rhombohedral Pd3S2 (space group R32, No. 155) | PBEsol | cell volume V (hexagonal axes) 249.6 Å³ | number of atoms in the cell 15
wurtzite CdO | LDA | unit cell volume 63.27 Å³ | number of formula units Z 2
orthorhombic CrYB4 (space group Pbam, No. 55) | r2SCAN+rVV10 | unit cell volume (24 atoms) 235.0 Å³
orthorhombic Rh3NiCo2 (space group Cmmm, No. 65) | r2SCAN | unit cell volume 302.6 Å³ | number of formula units Z 4 | volume per atom 12.61 Å³
LaC6 (space group R-3m) | r2SCAN | unit cell volume (hexagonal axes) 234.2 Å³ | number of atoms in the cell 21
bcc Li | r2SCAN | unit cell volume (2 atoms) 42.09 Å³
rhombohedral Pt2KS3 (space group R-3m, No. 166) | PBE | unit cell volume (hexagonal axes, 36 atoms) 867.2 Å³
trigonal InSiS3 (space group P-31m, No. 162) | rev-vdW-DF2 | volume of the conventional unit cell (10 atoms) 218.5 Å³
YCuP (space group P-6m2) | r2SCAN | conventional cell volume (3 atoms) 52.63 Å³ | volume per atom 17.54 Å³
CoNiGe4 (space group P4/mmm) | PBE | conventional cell volume 92.77 Å³ | number of formula units Z 1
trigonal Ni2SrF6 (space group P-31m, No. 162) | r2SCAN | unit cell volume (9 atoms) 124.4 Å³
rhombohedral RhLa2Ca (space group R3m, No. 160) | r2SCAN | volume of the unit cell (hexagonal axes) 440.6 Å³ | number of formula units Z 3 | volume per atom 36.72 Å³
rhombohedral Rb4GeBr6 (space group R-3c, No. 167) | r2SCAN+rVV10 | conventional cell volume (hexagonal axes, 66 atoms) 2355 Å³
Ta2PtAl3 (space group R-3m) | HSE06 | volume of the conventional unit cell (hexagonal axes, 18 atoms) 277.5 Å³ | volume per atom 15.42 Å³
Pd6BP (space group R-3) | r2SCAN | cell volume (hexagonal axes) 345.6 Å³ | number of formula units Z 3
trigonal ScKSeS (space group P3m1, No. 156) | r2SCAN+rVV10 | volume of the unit cell (4 atoms) 97.68 Å³
monoclinic ordered Sn0.5Ge0.5S0.25Te0.75 (space group Cm, No. 8) | PBE | unit cell volume (16 atoms) 460.0 Å³
orthorhombic Cs2SbAs (space group Imm2, No. 44) | r2SCAN+rVV10 | volume of the unit cell 324.9 Å³ | number of formula units Z 2
zinc blende ZnS | PBEsol | unit cell volume 154.1 Å³ | number of atoms in the cell 8
monoclinic ordered LiAlTe0.5Se1.5 (space group C2, No. 5) | SCAN | unit cell volume 395.6 Å³ | number of atoms in the cell 16
InGa4P4Sb (space group Imm2) | PBEsol | unit-cell volume 450.2 Å³ | number of formula units Z 2 | volume per atom 22.51 Å³
trigonal Zn2ThBaSi2 (space group P-3m1, No. 164) | r2SCAN | unit-cell volume 142.4 Å³ | number of formula units Z 1 | volume per atom 23.74 Å³
orthorhombic Sc3SiSe2 (space group Immm, No. 71) | HISS | unit cell volume 243.4 Å³ | number of atoms in the cell 12 | volume per atom 20.29 Å³
rhombohedral Ir3Nb (space group R-3m, No. 166) | SevenNet-0 (machine-learned potential) | unit cell volume (hexagonal axes) 182.0 Å³ | number of formula units Z 3
cubic Hg3As2 (space group Pn-3m, No. 224) | PET-OMat-S (machine-learned potential) | unit-cell volume 283.6 Å³ | number of atoms in the cell 10
monoclinic AgI2O6 (space group P21/c, No. 14) | HSE06+D3 | unit cell volume 316.1 Å³ | number of atoms in the cell 18 | volume per atom 17.56 Å³
SnH2I2 (space group C2/m) | r2SCAN+rVV10 | unit cell volume (Z = 4) 642.0 Å³
orthorhombic AuLiS (space group Fddd, No. 70) | HSE06+D3 | conventional cell volume (48 atoms) 848.2 Å³
trigonal Na2SrS2 (space group P-3m1, No. 164) | r2SCAN | volume of the unit cell 122.9 Å³ | number of atoms in the cell 5
monoclinic Hg3TeS2 (space group Cc, No. 9) | r2SCAN+rVV10 | unit cell volume 680.4 Å³ | number of atoms in the cell 24
tetragonal SnHfBaTe5 (space group I4/mmm, No. 139) | r2SCAN | cell volume (32 atoms) 1093 Å³
rhombohedral Mg4KSb3 (space group R-3m, No. 166) | PBEsol | volume of the unit cell (hexagonal axes, 24 atoms) 720.0 Å³